DFT results

crystal & space group & functional & result \\
\hline
cubic VSrO3 & - & PET-OMat-S (machine-learned potential) & conventional cell volume (Z = 1) 59.75 Å³ \\
MoNbTaP3 & #174 & PBEsol & unit cell volume 90.32 Å³; number of formula units Z 1 \\
Sr2MnIrO6 & I4/m & r2SCAN+U & volume of the conventional unit cell 243.4 Å³; number of formula units Z 2 \\
FeCrSb & #216 & r2SCAN & unit cell volume (12 atoms) 219.5 Å³ \\
GaBi3O6 & #146 & WC & unit cell volume (hexagonal axes) 442.0 Å³; number of formula units Z 3; volume per atom 14.73 Å³ \\
PdCo & #65 & PBEsol & unit cell volume (16 atoms) 202.6 Å³ \\
BiAgKF5 & #15 & r2SCAN & unit cell volume 595.2 Å³; number of atoms in the cell 32; volume per atom 18.60 Å³ \\
InBr3 (indium(III) bromide) & #12 & PBE+D3(BJ) & cell volume V (Z = 4) 503.8 Å³; volume per atom 31.49 Å³ \\
monteponite (cadmium(II) oxide) & - & PBEsol & unit cell volume (Z = 4) 102.9 Å³ \\
NbHfLuO6 & #15 & r2SCANh & volume of the conventional unit cell (Z = 8) 830.9 Å³; volume per atom 11.54 Å³ \\
B6N5P & R32 & GFN1-xTB (tight binding) & unit-cell volume (hexagonal axes, 36 atoms) 368.9 Å³ \\
ThTe2Cl2 & #2 & r2SCAN+D4 & volume of the conventional unit cell (10 atoms) 350.0 Å³ \\
Sc2SSeH2 & P-3m1 & SCAN & cell volume V 79.73 Å³; number of atoms in the cell 6; volume per atom 13.29 Å³ \\
NiLa2Sb & #38 & HSE06 & unit cell volume 221.6 Å³; number of formula units Z 2 \\
Al4CdSb4Se & #160 & PBEsol & unit cell volume (hexagonal axes, 30 atoms) 873.1 Å³ \\
C8H9IO2 & #36 & r2SCAN+rVV10 & volume of the conventional unit cell 857.6 Å³; number of atoms in the cell 80 \\